DFT results

r2SCAN gives AgB₂S₄O₁₆ in P-1 a depth of the other spin channel's band edge below the valence band maximum of 0.22 eV and an opposite-spin conduction band edge above the CBM of 5.22 eV.
r²SCAN+rVV10 gives C₁₆H₁₈CuN₄O₁₂ in P-1 a depth of the other spin channel's band edge below the valence band maximum of 0.36 eV and an opposite-spin conduction band edge above the CBM of 0.00 eV.
r²SCAN+U predicts that Rb₃CoO₃ in P6₃/m has a depth of the other spin channel's band edge below the valence band maximum of 0.64 eV and an opposite-spin conduction band edge above the CBM of 0.20 eV.
r²SCAN+rVV10 predicts that Rb₂PaNp₂Se₆ in C2/m has a depth of the other spin channel's band edge below the valence band maximum of 1.99 eV and an opposite-spin conduction band edge above the CBM of 0.45 eV.
r²SCAN+rVV10 predicts that Rb3CePr2Se6 in C2/m has a depth of the other spin channel's band edge below the valence band maximum of 1.43 eV and an opposite-spin conduction band edge above the CBM of 0.04 eV.
r²SCAN+U+rVV10 predicts that RbZn₂MnCl₈ in P-1 has a depth of the other spin channel's band edge below the valence band maximum of 0.09 eV and an opposite-spin conduction band edge above the CBM of 2.75 eV.
r²SCAN+U predicts that CuMn₂Fe₃(PO₄)₆ in P1 has a depth of the other spin channel's band edge below the valence band maximum of 0.19 eV and an opposite-spin conduction band edge above the CBM of 2.27 eV.
r²SCAN+U+rVV10 gives LiTl₂MnBr₆ in P2₁/c a depth of the other spin channel's band edge below the valence band maximum of 0.06 eV and an opposite-spin conduction band edge above the CBM of 2.97 eV.
r²SCAN+U gives orthorhombic ErMnO₃ a depth of the other spin channel's band edge below the valence band maximum of 1.73 eV and an opposite-spin conduction band edge above the CBM of 1.90 eV.
r²SCAN+rVV10 predicts that Na₂UGeTe₄ in P2/m has a depth of the other spin channel's band edge below the valence band maximum of 0.26 eV and an opposite-spin conduction band edge above the CBM of 0.95 eV.
r²SCAN+U predicts that AcCrMoO₆ in P312 has a depth of the other spin channel's band edge below the valence band maximum of 1.37 eV and an opposite-spin conduction band edge above the CBM of 0.19 eV.
r²SCAN+U gives V₂(SO₄)₃ in C2/c a depth of the other spin channel's band edge below the valence band maximum of 1.18 eV and an opposite-spin conduction band edge above the CBM of 1.31 eV.